DFT results

When monoclinic SrYAuS3 (C2/m) is calculated with r2SCAN meta-GGA, the energy relative to the P21/m phase is 24.19 meV/atom.
We ran r²SCAN with spin–orbit coupling on orthorhombic Ca5Ga2As6 (Pbam) (remark: The undoped crystal's own electrons and holes change the coefficient by 10 μV/K or more up to 10¹⁹ per cm³ at 600 K and up to 10²⁰ at 900 K, and the second set's often at heavier doping and lower temperature too. Those values, of which some even have their sign reversed, hang on the gap, and on giving electrons and holes the same relaxation time. r2SCAN usually makes a gap too narrow. HSE06 gives these bands a gap of 0.69 eV) and found that its relaxation-time-normalized electrical conductivity of the undoped crystal parallel to the a axis at 300 K is 0.00042 ×10¹⁸ per Ω m s, its relaxation-time-normalized electrical conductivity of the undoped crystal parallel to the a axis at 600 K is 0.028 ×10¹⁸ per Ω m s, its relaxation-time-normalized electrical conductivity of the undoped crystal parallel to the a axis at 900 K is 0.13 ×10¹⁸ per Ω m s, its conductivity-to-relaxation-time ratio (undoped, b direction, 300 K) is 0.0024 ×10¹⁸ per Ω m s, its conductivity-to-relaxation-time ratio (undoped, b direction, 600 K) is 0.23 ×10¹⁸ per Ω m s and its conductivity-to-relaxation-time ratio (undoped, b direction, 900 K) is 1.1 ×10¹⁸ per Ω m s.
We ran DFT (PBEsol) on K2Al2P2S (C2/m) and found that its frequency of the lowest Γ-point optical mode (negative values denote imaginary frequencies) is 61.08 cm⁻¹, its mean electronic dielectric constant ε_∞ is 5.723, its Tr(κ_L)/3 at 300 K is 2.053 W/m-K, its orientation-averaged phonon thermal conductivity at 300 K for isotopically pure material is 2.057 W/m-K and its isotropically averaged refractive index n(λ → ∞) is 2.392.
When rhombohedral LuFe2O4 (R-3m) is calculated with PBE+D3 (remark: D3 may have made this false), the formation energy per atom is -2.01 eV per atom.
We ran HSE06 hybrid DFT on rhombohedral In2Ga2Al3As7 (R3m) (in the In2Ga2Al3P7 lattice) and found that its calculated minimum direct energy gap is 1.476 eV.
When orthorhombic C3H10ClNO3 (P212121) is calculated with r²SCAN+rVV10 shifted to the HSE06 gap, the lowest photon energy with direct absorption coefficient α_dir ≥ 1 μm⁻¹ is 6.89 eV, the calculated optical absorption onset relative to E_g is 0.07 eV, the lowest photon energy with direct absorption coefficient α_dir ≥ 10 μm⁻¹ is 7.33 eV, the absorption coefficient at 589 nm from direct transitions is 0.00 per μm and the ideal solar cell efficiency for a 0.5 μm thick absorber with direct absorption only is 0.0 %.
When rhombohedral Nb2V3Mo (R-3m) is calculated with r2SCAN meta-GGA, the stiffness matrix element C11 is 296 GPa, the stiffness matrix element C12 is 156 GPa, the stiffness matrix element C13 is 162 GPa, the stiffness matrix element C33 is 317 GPa, the stiffness matrix element C44 is 71.7 GPa and the stiffness matrix element C14 is 7.1 GPa.
When interstitial Mg in CaMgSe2 (R-3m) (in the growth that favours it most) is calculated with r²SCAN with HSE06 band edges (remark: further charges may be stable), the formation energy (charge +2, Fermi level at VBM) is -1.74 eV, the formation energy (charge +1, Fermi level at VBM) is 0.79 eV and the formation energy (charge 0, Fermi level at VBM) is 4.06 eV.
When rhombohedral Pb3SnSe3Te (R3m) is calculated with r2SCAN meta-GGA, the cell length a is 4.401 Å, the unit cell dimension c is 43.29 Å, the crystal density is 7.578 g/cc, the average nearest-neighbor distance ⟨d_NN⟩ is 3.055 Å, the minimum first-shell distance around Pb is 3.035 Å and the maximum distance from Pb to its first-shell neighbors is 3.291 Å.
When a missing O atom in triclinic Ag2CuAsO4 (P1) (1a site, fractional coordinates 0.75, 0.38, 0.77, growth limit where the defect forms most readily) is calculated with r²SCAN with HSE06 band edges (remark: further charges may be stable), the formation energy for E_F in the middle of the band gap is 0.87 eV.
We ran r²SCAN with spin–orbit coupling on holes in NASICON-type sodium titanium phosphate and found that its Seebeck coefficient S at T = 900 K and doping concentration 1e+18 cm⁻³ is 719 μV K⁻¹, its Seebeck coefficient S at T = 900 K and doping concentration 1e+19 cm⁻³ is 521 μV K⁻¹, its Seebeck coefficient S at T = 900 K and doping concentration 1e+20 cm⁻³ is 323 μV K⁻¹ and its Seebeck coefficient S at T = 900 K and doping concentration 1e+21 cm⁻³ is 132 μV K⁻¹.
When monoclinic ordered Ga0.75Al0.25N (Pm) is calculated with r2SCAN meta-GGA, the powder SHG coefficient is 1.46 pm/V, the largest second-harmonic generation d coefficient for all-parallel polarisations is 2.01 pm/V and the Miller coefficient is 0.022 pm/V.